Crystal & Space group & Theory & Result \\
\hline
D022 NbGa$_{3}$ & - & DFT-r2SCAN & unit cell volume 125.4 Å³; number of formula units Z 2 \\
tetragonal SmYO$_{2}$Br$_{2}$ & No. 99 & r2SCAN+rVV10 & volume of the conventional unit cell (6 atoms) 122.3 Å³ \\